Simulation summary

formula  space group  functional  result
Nb3Rh2Pd  P4/mmm  DFT-r2SCAN  plasma energy ħω_p 6.17 eV; rms Fermi velocity ⟨v_F²⟩^(1/2) 5.42 ×10⁵ m/s; ρ·λ 7.55 ×10⁻¹⁶ Ω m²; minimum plasma energy ħω_p 5.06 eV; Drude plasma energy (maximum over directions) 6.65 eV; ρλ product along the best axis 6.55 ×10⁻¹⁶ Ω m²
LaMg11  I41/amd, no. 141  DFT-r2SCAN  plasma energy ħω_p 3.01 eV; rms Fermi velocity ⟨v_F²⟩^(1/2) 4.96 ×10⁵ m/s; ρ·λ 28.8 ×10⁻¹⁶ Ω m²; minimum plasma energy ħω_p 2.94 eV; Drude plasma energy (maximum over directions) 3.14 eV; ρλ product along the best axis 27.0 ×10⁻¹⁶ Ω m²
PdRh3Te8  C2/m, no. 12  r2SCAN+rVV10  plasma energy ħω_p 4.53 eV; rms Fermi velocity ⟨v_F²⟩^(1/2) 6.56 ×10⁵ m/s; ρ·λ 16.9 ×10⁻¹⁶ Ω m²; minimum plasma energy ħω_p 3.73 eV; Drude plasma energy (maximum over directions) 5.01 eV; ρλ product along the best axis 14.1 ×10⁻¹⁶ Ω m²
Sr4Ir3C5  C2/m, no. 12  DFT-r2SCAN  plasma energy ħω_p 2.22 eV; rms Fermi velocity ⟨v_F²⟩^(1/2) 3.13 ×10⁵ m/s; ρ·λ 33.5 ×10⁻¹⁶ Ω m²; minimum plasma energy ħω_p 0.32 eV; Drude plasma energy (maximum over directions) 3.25 eV; ρλ product along the best axis 16.7 ×10⁻¹⁶ Ω m²
Co2GeP  P21/c, no. 14  DFT-r2SCAN  plasma energy ħω_p 1.80 eV; rms Fermi velocity ⟨v_F²⟩^(1/2) 3.08 ×10⁵ m/s; ρ·λ 49.9 ×10⁻¹⁶ Ω m²; minimum plasma energy ħω_p 1.31 eV; Drude plasma energy (maximum over directions) 2.50 eV; ρλ product along the best axis 29.4 ×10⁻¹⁶ Ω m²
Ti3Ir2CuGaAl2  Amm2, no. 38  DFT-r2SCAN  plasma energy ħω_p 1.51 eV; rms Fermi velocity ⟨v_F²⟩^(1/2) 2.31 ×10⁵ m/s; ρ·λ 57.3 ×10⁻¹⁶ Ω m²; minimum plasma energy ħω_p 1.15 eV; Drude plasma energy (maximum over directions) 1.88 eV; ρλ product along the best axis 43.8 ×10⁻¹⁶ Ω m²
Ti5RuPd4  P4/mmm, no. 123  DFT-r2SCAN  plasma energy ħω_p 3.71 eV; rms Fermi velocity ⟨v_F²⟩^(1/2) 3.26 ×10⁵ m/s; ρ·λ 12.2 ×10⁻¹⁶ Ω m²; minimum plasma energy ħω_p 1.87 eV; Drude plasma energy (maximum over directions) 4.35 eV; ρλ product along the best axis 8.98 ×10⁻¹⁶ Ω m²
B2 GdZn  -  DFT-r2SCAN  plasma energy ħω_p 4.43 eV; rms Fermi velocity ⟨v_F²⟩^(1/2) 5.34 ×10⁵ m/s; ρ·λ 14.5 ×10⁻¹⁶ Ω m²; current spin polarization -41 %
perovskite SrIrO3  -  DFT-r2SCAN  plasma energy ħω_p 2.14 eV; rms Fermi velocity ⟨v_F²⟩^(1/2) 2.31 ×10⁵ m/s; ρ·λ 27.1 ×10⁻¹⁶ Ω m²; minimum plasma energy ħω_p 2.09 eV; Drude plasma energy (maximum over directions) 2.17 eV; ρλ product along the best axis 26.1 ×10⁻¹⁶ Ω m²
Zr7S12  P-1, no. 2  DFT-r2SCAN  plasma energy ħω_p 1.85 eV; rms Fermi velocity ⟨v_F²⟩^(1/2) 2.89 ×10⁵ m/s; ρ·λ 43.7 ×10⁻¹⁶ Ω m²; minimum plasma energy ħω_p 0.69 eV; Drude plasma energy (maximum over directions) 2.56 eV; ρλ product along the best axis 24.2 ×10⁻¹⁶ Ω m²
Zr3NiIr2InGa2  Amm2, no. 38  DFT-r2SCAN  plasma energy ħω_p 2.62 eV; rms Fermi velocity ⟨v_F²⟩^(1/2) 3.16 ×10⁵ m/s; ρ·λ 27.9 ×10⁻¹⁶ Ω m²; minimum plasma energy ħω_p 1.15 eV; Drude plasma energy (maximum over directions) 4.19 eV; ρλ product along the best axis 12.7 ×10⁻¹⁶ Ω m²
Ag13Al3  Amm2  DFT-r2SCAN  plasma energy ħω_p 6.59 eV; rms Fermi velocity ⟨v_F²⟩^(1/2) 10.3 ×10⁵ m/s; ρ·λ 12.3 ×10⁻¹⁶ Ω m²; minimum plasma energy ħω_p 6.05 eV; Drude plasma energy (maximum over directions) 7.31 eV; ρλ product along the best axis 10.5 ×10⁻¹⁶ Ω m²
Rh6CuAl5  Cmmm, no. 65  DFT-r2SCAN  plasma energy ħω_p 4.31 eV; rms Fermi velocity ⟨v_F²⟩^(1/2) 6.19 ×10⁵ m/s; ρ·λ 18.0 ×10⁻¹⁶ Ω m²; minimum plasma energy ħω_p 4.02 eV; Drude plasma energy (maximum over directions) 4.49 eV; ρλ product along the best axis 16.9 ×10⁻¹⁶ Ω m²
FeNi4Al  C2/m, no. 12  DFT-r2SCAN  plasma energy ħω_p 3.61 eV; rms Fermi velocity ⟨v_F²⟩^(1/2) 3.04 ×10⁵ m/s; ρ·λ 12.1 ×10⁻¹⁶ Ω m²; minimum plasma energy ħω_p 2.70 eV; Drude plasma energy (maximum over directions) 4.36 eV; ρλ product along the best axis 7.88 ×10⁻¹⁶ Ω m²
ScAg2Au8  C2/m  DFT-r2SCAN  plasma energy ħω_p 4.81 eV; rms Fermi velocity ⟨v_F²⟩^(1/2) 7.41 ×10⁵ m/s; ρ·λ 17.0 ×10⁻¹⁶ Ω m²; minimum plasma energy ħω_p 4.53 eV; Drude plasma energy (maximum over directions) 5.06 eV; ρλ product along the best axis 15.5 ×10⁻¹⁶ Ω m²
Ta5Ni4P4  I4/m, no. 87  DFT-r2SCAN  plasma energy ħω_p 2.47 eV; rms Fermi velocity ⟨v_F²⟩^(1/2) 2.97 ×10⁵ m/s; ρ·λ 25.0 ×10⁻¹⁶ Ω m²; minimum plasma energy ħω_p 2.37 eV; Drude plasma energy (maximum over directions) 2.67 eV; ρλ product along the best axis 21.8 ×10⁻¹⁶ Ω m²
SrAu2In  P63/mmc  DFT-r2SCAN  plasma energy ħω_p 5.78 eV; rms Fermi velocity ⟨v_F²⟩^(1/2) 8.77 ×10⁵ m/s; ρ·λ 13.9 ×10⁻¹⁶ Ω m²; minimum plasma energy ħω_p 3.73 eV; Drude plasma energy (maximum over directions) 6.57 eV; ρλ product along the best axis 11.4 ×10⁻¹⁶ Ω m²
Pt4GaSi  P4/mmm, no. 123  DFT-r2SCAN  plasma energy ħω_p 6.17 eV; rms Fermi velocity ⟨v_F²⟩^(1/2) 12.9 ×10⁵ m/s; ρ·λ 17.2 ×10⁻¹⁶ Ω m²; minimum plasma energy ħω_p 6.16 eV; Drude plasma energy (maximum over directions) 6.20 eV; ρλ product along the best axis 17.0 ×10⁻¹⁶ Ω m²
Pt9Ga2Sb  P4/mmm, no. 123  DFT-r2SCAN  plasma energy ħω_p 2.41 eV; rms Fermi velocity ⟨v_F²⟩^(1/2) 2.79 ×10⁵ m/s; ρ·λ 25.5 ×10⁻¹⁶ Ω m²; minimum plasma energy ħω_p 2.14 eV; Drude plasma energy (maximum over directions) 2.53 eV; ρλ product along the best axis 23.9 ×10⁻¹⁶ Ω m²
Ni2MnGe  Cmcm, no. 63  DFT-r2SCAN  plasma energy ħω_p 4.24 eV; rms Fermi velocity ⟨v_F²⟩^(1/2) 5.43 ×10⁵ m/s; ρ·λ 15.6 ×10⁻¹⁶ Ω m²; minimum plasma energy ħω_p 3.63 eV; Drude plasma energy (maximum over directions) 5.23 eV; ρλ product along the best axis 10.1 ×10⁻¹⁶ Ω m²
La3Ru2In2  Pnma, no. 62  DFT-r2SCAN  plasma energy ħω_p 1.78 eV; rms Fermi velocity ⟨v_F²⟩^(1/2) 2.42 ×10⁵ m/s; ρ·λ 40.0 ×10⁻¹⁶ Ω m²; minimum plasma energy ħω_p 1.15 eV; Drude plasma energy (maximum over directions) 2.44 eV; ρλ product along the best axis 22.9 ×10⁻¹⁶ Ω m²
Zr4SiAs  P4/mcc, no. 124  DFT-r2SCAN  plasma energy ħω_p 3.29 eV; rms Fermi velocity ⟨v_F²⟩^(1/2) 5.08 ×10⁵ m/s; ρ·λ 25.1 ×10⁻¹⁶ Ω m²; minimum plasma energy ħω_p 1.83 eV; Drude plasma energy (maximum over directions) 5.08 eV; ρλ product along the best axis 11.4 ×10⁻¹⁶ Ω m²
CaMn4S8  R-3m, no. 166  DFT-r2SCAN  plasma energy ħω_p 1.33 eV; rms Fermi velocity ⟨v_F²⟩^(1/2) 2.11 ×10⁵ m/s; ρ·λ 65.0 ×10⁻¹⁶ Ω m²; minimum plasma energy ħω_p 1.24 eV; Drude plasma energy (maximum over directions) 1.37 eV; ρλ product along the best axis 60.0 ×10⁻¹⁶ Ω m²
La6InGa2  Immm  DFT-r2SCAN  plasma energy ħω_p 1.12 eV; rms Fermi velocity ⟨v_F²⟩^(1/2) 1.36 ×10⁵ m/s; ρ·λ 58.9 ×10⁻¹⁶ Ω m²; minimum plasma energy ħω_p 1.04 eV; Drude plasma energy (maximum over directions) 1.23 eV; ρλ product along the best axis 51.6 ×10⁻¹⁶ Ω m²
YMn6Ge6  P6/mmm  DFT-r2SCAN  plasma energy ħω_p 2.05 eV; rms Fermi velocity ⟨v_F²⟩^(1/2) 3.19 ×10⁵ m/s; ρ·λ 38.9 ×10⁻¹⁶ Ω m²; minimum plasma energy ħω_p 1.24 eV; Drude plasma energy (maximum over directions) 2.36 eV; ρλ product along the best axis 30.2 ×10⁻¹⁶ Ω m²
Pd3Pt4Zn2  C2/m  DFT-r2SCAN  plasma energy ħω_p 5.44 eV; rms Fermi velocity ⟨v_F²⟩^(1/2) 4.55 ×10⁵ m/s; ρ·λ 8.38 ×10⁻¹⁶ Ω m²; minimum plasma energy ħω_p 3.68 eV; Drude plasma energy (maximum over directions) 6.67 eV; ρλ product along the best axis 5.73 ×10⁻¹⁶ Ω m²
Ca2Y3Mg2  Cmmm, no. 65  DFT-r2SCAN  plasma energy ħω_p 2.56 eV; rms Fermi velocity ⟨v_F²⟩^(1/2) 2.75 ×10⁵ m/s; ρ·λ 22.2 ×10⁻¹⁶ Ω m²; minimum plasma energy ħω_p 1.56 eV; Drude plasma energy (maximum over directions) 3.09 eV; ρλ product along the best axis 16.1 ×10⁻¹⁶ Ω m²
AgMnCr4S8  F-43m  DFT-r2SCAN  plasma energy ħω_p 1.52 eV; rms Fermi velocity ⟨v_F²⟩^(1/2) 2.14 ×10⁵ m/s; ρ·λ 48.6 ×10⁻¹⁶ Ω m²; current spin polarization 100 %
Nb3BP  Cmcm, no. 63  DFT-r2SCAN  plasma energy ħω_p 4.07 eV; rms Fermi velocity ⟨v_F²⟩^(1/2) 4.46 ×10⁵ m/s; ρ·λ 14.0 ×10⁻¹⁶ Ω m²; minimum plasma energy ħω_p 3.85 eV; Drude plasma energy (maximum over directions) 4.42 eV; ρλ product along the best axis 12.6 ×10⁻¹⁶ Ω m²
La3Zn4In4  Immm  DFT-r2SCAN  plasma energy ħω_p 2.67 eV; rms Fermi velocity ⟨v_F²⟩^(1/2) 3.73 ×10⁵ m/s; ρ·λ 28.1 ×10⁻¹⁶ Ω m²; minimum plasma energy ħω_p 2.53 eV; Drude plasma energy (maximum over directions) 2.75 eV; ρλ product along the best axis 26.5 ×10⁻¹⁶ Ω m²
NiPd2AuAl4  R-3m, no. 166  DFT-r2SCAN  plasma energy ħω_p 7.37 eV; rms Fermi velocity ⟨v_F²⟩^(1/2) 10.4 ×10⁵ m/s; ρ·λ 9.58 ×10⁻¹⁶ Ω m²; minimum plasma energy ħω_p 7.10 eV; Drude plasma energy (maximum over directions) 7.49 eV; ρλ product along the best axis 9.29 ×10⁻¹⁶ Ω m²
Sc3OS  Cmcm, no. 63  DFT-r2SCAN  plasma energy ħω_p 2.90 eV; rms Fermi velocity ⟨v_F²⟩^(1/2) 3.58 ×10⁵ m/s; ρ·λ 22.1 ×10⁻¹⁶ Ω m²; minimum plasma energy ħω_p 2.45 eV; Drude plasma energy (maximum over directions) 3.42 eV; ρλ product along the best axis 15.9 ×10⁻¹⁶ Ω m²